Simulation summary

Compound; Symmetry; System; Theory; Remark; Result
hexagonal lithium manganese borate; -; at 300 K; r2SCAN+U; -; "cubic force at classical thermal amplitudes (% of harmonic) 15; percentage share of four-phonon interactions in the scattering of heat-conducting phonons 13; off-diagonal contribution to lattice thermal conductivity in percent 4"
tetragonal Bi2O2Se(103)/monoclinic Ba2ZnO3(001) interface; -; -; r2SCAN+rVV10; -; "work per unit area to separate the interface into two free surfaces 0.98 J/m²; shortest distance across the interface 2.12 Å; potential step due to the interface dipole 1.58 eV"
(010)-oriented double perovskite WCoCa2O6 surface; -; terminated by O over O, from the bulk band edges; r2SCAN+U; -; surface ionization energy 6.34 eV
Al3V2Nb; No. 12; -; PET-OMAD-S (machine-learned potential); -; mean atomic volume 14.7 A^3/atom
GaN(000-1) covered by Hf2Pd; -; -; r²SCAN; -; interfacial energy -0.75 J/m²
Ag5TeS6; C2/m; -; r²SCAN; -; calculated bandgap 0.00 eV
paraguanajuatite (bismuth selenide); -; -; G₀W₀@HSE06 with spin-orbit coupling; -; "E_inv (G0W0, negative for inverted bands) 0.31 eV; energy margin of the topological classification (G0W0) 0.31 eV"
Ga2Cu2SeS3; No. 5; Cu-site Dy, in the growth that favours it most; r2SCAN with HSE06 band edges; further charges may be stable; midgap formation energy 2.76 eV
K3TeO3F3; No. 146; +3% biaxial strain in the (0001) plane; r²SCAN; -; electron effective mass m* 0.76 m_e
MnMoO5P; No. 15; -; r²SCAN; -; mean atomic volume 12.1 A^3/atom
Zn2MgTe3; No. 36; -; HSE06; -; calculated smallest valence-to-conduction band gap at the same k-point 2.396 eV
PbTiO3 (lead titanate); No. 15; Ti interstitial; r2SCAN with HSE06 band edges; further charges may be stable; "E_ZPL (hole capture, initial charge +3) 2.49 eV; relaxation energy for hole capture in charge state +3 0.91 eV; mean phonon energy Eph for capture of a hole by the +3 charge state 66 meV; lower bound on the Huang–Rhys factor S for hole capture in charge state +3 13.7; classical barrier height Eb for nonradiative h⁺ capture at q = +3 0.69 eV; emission peak energy for radiative hole capture in charge state +3 1.58 eV"
C28H38Cl2Cu2N2P2PtS2; No. 2; -; r2SCAN+rVV10 shifted to the HSE06 gap; -; "static refractive index n(0) 1.85; electronic dielectric constant 3.43; index of refraction at 589 nm 1.94; birefringence in the long-wavelength limit 0.322; birefringence Δn at 589 nm 0.428; Abbe number 11"
(010)-oriented MoLaO4 surface; No. 15; terminated by 2 O over La, from the bulk band edges; r2SCAN+U; -; surface ionization energy 5.14 eV
RhTa4; No. 87; +1.5% biaxial strain in the (001) plane; PET-MAD-S 1.6 (machine-learned potential); -; mean atomic volume 17.3 A^3/atom
MgZr2Co2; P4/mbm; -; r²SCAN; -; "Zr 4d PDOS at EF (states/eV/Zr atom) 1.16; Co 3d PDOS at EF (states/eV/Co atom) 0.86"
Sc5Sb4S; No. 139; -; SOGGA; doubtful: it includes the strain energy of another functional's geometry; ΔEf -1.11 eV/atom
Tb3NS3; No. 62; at 300 K; r²SCAN; -; "median vg of heat-carrying phonons along the κ_max direction 1.5 km s⁻¹; median heat-carrier lifetime in the most thermally conductive direction 7.4 ps"
Cu3ZrTeI5; Cm; -; r2SCAN+rVV10; -; calculated minimum direct band gap 1.21 eV
LuY7O12; I212121; holes; r2SCAN + SOC; The holes are so heavy that they may hop rather than move in bands, which the calculation assumes; "absolute Seebeck coefficient S(T = 300 K) at doping level N = 1e+18 cm⁻³ 700 μV K⁻¹; absolute Seebeck coefficient S(T = 300 K) at doping level N = 1e+19 cm⁻³ 502 μV K⁻¹; absolute Seebeck coefficient S(T = 300 K) at doping level N = 1e+20 cm⁻³ 303 μV K⁻¹; absolute Seebeck coefficient S(T = 300 K) at doping level N = 1e+21 cm⁻³ 106 μV K⁻¹"
Rh2LaP2; No. 129; -; r²SCAN; -; "max. phonon frequency 383 cm^-1; average phonon frequency 196 cm^-1; Debye temperature from the mean lattice vibrational frequency 376 K; width of the largest phonon bandgap 18 cm^-1; phonon zero-point energy EZP 36.5 meV per atom; constant-volume specific heat (Cv, 298 K) 0.281 J g⁻¹ K⁻¹"
(001)-oriented GaKSe2 surface; No. 15; 5.4 Å film; optB88-vdW; -; E_vac − E_CBM 2.47 eV
GaSb/InAs0.75Sb0.25 on GaSb(110); -; -; HSE06 + SOC; -; "conduction band offset Ec(InAs0.75Sb0.25) − Ec(GaSb) -0.803 eV; valence band offset Ev(GaSb) − Ev(InAs0.75Sb0.25) 0.291 eV; calculated bandgap of GaSb 0.593 eV; calculated bandgap of InAs0.75Sb0.25 0.081 eV"
ScSbSe2Te; No. 1; Te-site Br (next to 2 Sb and 1 Sc), 1 in 6; optB86b-vdW; doubtful: it includes the strain energy of another functional's geometry; substitution energy E_sub -0.20 eV